Sb5(PO4)6 (#1) was studied in r²SCAN, where its distance between the nearest phosphorus and oxygen atoms equals 1.51 Å and its distance between the nearest antimony and oxygen atoms equals 1.94 Å.
Within r²SCAN, Y4Ni2InGe4 (#12) is found to have a distance between the nearest nickel and germanium atoms of 2.37 Å, a distance between the nearest indium and germanium atoms of 2.86 Å and a distance between the nearest yttrium and germanium atoms of 2.91 Å.
Within r²SCAN, CuIn5S8 (#5) is found to have a distance between the nearest copper and sulfur atoms of 2.31 Å and a distance between the nearest indium and sulfur atoms of 2.44 Å.
Within r²SCAN, LaY3 (#65) is found to have a distance between the nearest lanthanum and yttrium atoms of 3.64 Å and a dNN(Y–Y) of 3.64 Å.
Ni3VSeS3 (#160) was studied in r²SCAN, where its distance between the nearest vanadium and sulfur atoms equals 2.20 Å, its distance between the nearest nickel and sulfur atoms equals 2.23 Å and its distance between the nearest vanadium and selenium atoms equals 2.33 Å.
BaSrSn2Sb (Imm2) was studied in r2SCAN+rVV10, where its distance between the nearest tin and antimony atoms equals 2.81 Å, its dNN(Sn–Sn) equals 2.87 Å, its distance between the nearest strontium and antimony atoms equals 3.34 Å and its distance between the nearest barium and antimony atoms equals 3.64 Å.
Co(IO3)2 (cobalt iodate) (#4) was studied in r²SCAN, where its distance between the nearest iodine and oxygen atoms equals 1.82 Å and its distance between the nearest cobalt and oxygen atoms equals 2.06 Å.
KCuI2Br6 (P-1) was studied in r2SCAN+rVV10, where its distance between the nearest copper and bromine atoms equals 2.32 Å, its distance between the nearest iodine and bromine atoms equals 2.63 Å and its distance between the nearest potassium and bromine atoms equals 3.22 Å.